When Zr2SiSe6 (P21/c, no. 14) is calculated with r2SCAN+rVV10, the unit cell volume is 1867 Å³ and the number of formula units Z is 8.

We ran PET-OMAD-S (machine-learned potential) on Ag7Ge (Fm-3m) and found that its unit-cell volume is 534.9 Å³ and its number of atoms in the cell is 32.

We ran rSCAN on tantalum tungsten chromium phosphide (TaWCr2P4) (Amm2, no. 38) and found that its conventional cell volume (16 atoms) is 218.3 Å³.

When Pb2Cd3SnS6 (P3m1) is calculated with PET-OMat-S (machine-learned potential), the unit cell volume is 281.7 Å³, the number of atoms in the cell is 12 and the volume per atom is 23.47 Å³.

We ran PBEsol on zinc molybdenum hydride (ZnMoH6) (R-3m, no. 166) and found that its cell volume (hexagonal axes) is 146.6 Å³ and its number of formula units Z is 3.

We ran PBEsol on gallium aluminum antimonide (Ga5Al2Sb7) (I-4m2, no. 119) and found that its cell volume V (Z = 2) is 806.5 Å³ and its volume per atom is 28.80 Å³.

We ran PBEsol on intermetallic Sr6AgMg (Fmmm, no. 69) (remark: doubtful: it relaxed to a cell whose proportions differ from the given one's by over 8%) and found that its unit cell volume is 1331 Å³ and its number of atoms in the cell is 32.

When NbSeCl (R3m) is calculated with r2SCAN+rVV10, the unit cell volume (hexagonal axes) is 188.5 Å³ and the number of atoms in the cell is 9.

We ran r2SCAN on intermetallic TiCu3Au2 (P4/mmm, no. 123) and found that its cell volume (Z = 1) is 85.80 Å³.

When Y3HfInAlSi4 (Pm, no. 6) is calculated with revTPSS, the cell volume is 195.8 Å³ and the number of formula units Z is 1.

When NiAs-type barium monoxide is calculated with WC, the conventional cell volume is 80.52 Å³ and the number of formula units Z is 2.

When rock-salt gallium(III) nitride (Fm-3m, no. 225) is calculated with LDA, the unit cell volume is 74.28 Å³ and the number of atoms in the cell is 8.

When SrZrSe3 (strontium zirconium selenide) (Pnma, no. 62) is calculated with PET-OMAD-S (machine-learned potential), the unit cell volume (20 atoms) is 498.6 Å³ and the volume per atom is 24.93 Å³.

When barium zinc copper phosphide (Ba2ZnCuP2) (P-6m2, no. 187) is calculated with r2SCAN+rVV10, the cell volume V is 141.8 Å³ and the number of formula units Z is 1.

When MgZrO3 (magnesium zirconium trioxide) (Pnma, no. 62) is calculated with PBEsol, the volume of the unit cell (Z = 4) is 227.6 Å³.

When TaSi2 (I4/mmm) is calculated with SevenNet-0 (machine-learned potential), the unit cell volume is 90.15 Å³, the number of atoms in the cell is 6 and the volume per atom is 15.03 Å³.

When gallium scandium nitride (GaScN2) (R-3m, no. 166) is calculated with r2SCAN, the unit cell volume (hexagonal axes) is 125.3 Å³, the number of atoms in the cell is 12 and the volume per atom is 10.44 Å³.

We ran HSE06 on strontium nickel fluoride (SrNi2F6) (P-31m, no. 162) and found that its unit cell volume (9 atoms) is 126.2 Å³.

When monoclinic lanthanum orthotantalate is calculated with PBEsol, the unit cell volume (24 atoms) is 322.2 Å³.

When tantalum niobium nitride (TaNbN2) (P-6, no. 174) is calculated with PBEsol, the volume of the unit cell (12 atoms) is 135.0 Å³.

We ran r2SCAN on intermetallic Ti4ZnAl11 (P4mm, no. 99) and found that its unit cell volume (16 atoms) is 247.8 Å³ and its volume per atom is 15.49 Å³.

When In4BP5 (R3m, no. 160) is calculated with vdW-DF2, the unit cell volume (hexagonal axes) is 760.2 Å³ and the number of formula units Z is 3.

We ran PBEsol on calcium vanadium germanide (CaVGe3) (P63/mmc, no. 194) and found that its volume of the unit cell (10 atoms) is 182.2 Å³.

We ran SevenNet-l3i5 (machine-learned potential) on β-quartz germanium oxide (P6222, no. 180) and found that its unit cell volume (Z = 3) is 151.0 Å³ and its volume per atom is 16.78 Å³.

When Ga4PAs3 (Pmm2) is calculated with PET-OMat-S (machine-learned potential), the cell volume V is 184.3 Å³ and the number of formula units Z is 1.

We ran r2SCAN+rVV10 on KScGeS4 (P21/m, no. 11) and found that its cell volume (14 atoms) is 331.0 Å³.

We ran PBE on chalcopyrite copper gallium ditelluride and found that its cell volume is 452.2 Å³, its number of atoms in the cell is 16 and its volume per atom is 28.26 Å³.

When intermetallic ZrTi2Ni9 (R-3m, no. 166) is calculated with r2SCAN+SOC, the conventional cell volume (hexagonal axes, 36 atoms) is 427.5 Å³.

We ran r2SCAN on MgZn3SeTe3 (Pmm2) and found that its unit cell volume (8 atoms) is 225.1 Å³.

When TiAl (titanium monoaluminide) (R-3m, no. 166) is calculated with PET-OMat-S (machine-learned potential), the volume of the conventional unit cell (hexagonal axes, Z = 3) is 99.90 Å³.

When BaCrHfO6 (P21/m) is calculated with r2SCAN, the unit-cell volume (Z = 2) is 310.1 Å³.

We ran HSE06 on iridium nickel germanide (Ir5NiGe4) (Pm, no. 6) and found that its unit cell volume (10 atoms) is 154.8 Å³ and its volume per atom is 15.48 Å³.